First-principles data

Q: What does r2SCAN give for InAu$_5$Sb in P4/mmm (remark: metallic, and in good metals electrons carry most of the heat)?
A: The κ$_{el}$ at 300 K from the Wiedemann–Franz relation is 31 W/m-K, the K/G is 6.61, the speed of sound (longitudinal) is 3.00 km/s, the shear sound velocity is 1.06 km/s, the average sound velocity is 1.21 km/s, the Debye temperature θ$_D$ is 132 K and the minimum lattice contribution to the thermal conductivity is 0.38 W/m-K.